DFT results

compound, symmetry, case, method, remark, result
Ga1 Rh5 Sc6, Immm, -, r2SCAN meta-GGA, -, unscreened free-carrier plasma energy ħω_p 3.70 eV; minimum Drude plasma frequency over polarization directions 3.19 eV; energy of the lowest-lying plasmon 11.55 eV; plasmonic figure of merit −ε′/ε″ at 633 nm 0.59; percentage of solar radiation absorbed by an opaque slab 39 %; VLT (10 nm film) 50 %
TaNi2Cu, Pmmm, on the lattice of TaPt2Cu, r2SCAN meta-GGA, -, min. optical phonon freq. at Γ (imag. as negative) 63.19 cm-1
Ca1 Mn2 O6 Pu1, R3, -, r2SCAN+U, -, minimum manganese–oxygen bond distance d_min 1.95 Å; minimum plutonium–oxygen bond distance d_min 2.25 Å; minimum calcium–oxygen bond distance d_min 2.33 Å
Ni2Ge0.25Fe0.75O4, Fd-3m, randomly substituted solid solution, r2SCAN+U, -, mean nearest-neighbor Ge–O bond distance 1.77 Å; mean nearest-neighbor Fe–O bond distance 1.91 Å
Ti3Pd, Pm-3n, -, HSE06 hybrid DFT, -, min. optical phonon freq. at Γ (imag. as negative) 138.8 cm-1
As2 Cr1 Hf1, P-3m1, -, r2SCAN meta-GGA, -, reflectance at 450 nm 42 %; reflectance at 550 nm 39 %; reflectance at 633 nm 44 %; reflectance at 650 nm 45 %
Si1 Ti3, P4_2/n, -, r2SCAN meta-GGA, without LO-TO splitting, highest-frequency Γ mode without LO–TO splitting 400 cm-1
Ti2RhGe2, P4/mbm, -, r2SCAN meta-GGA, -, real part of the dielectric function at 633 nm 7.5; imaginary part of the dielectric constant at a wavelength of 633 nm 22